First-principles data

* Na3In3RhO8 (R-3m): DFT (r2SCAN) net moment 1.00 μB/formula unit
* LiH2SI (Pmma): r²SCAN+D4 total spin moment 0.00 μB/formula unit
* VHfZrNbO8 (I-4): LAK (remark: another spin order may be lower) total spin moment 2.00 μB per formula unit
* NaSnF5 (C2/c): DFT (r2SCAN) net magnetic moment per formula unit 0.00 μB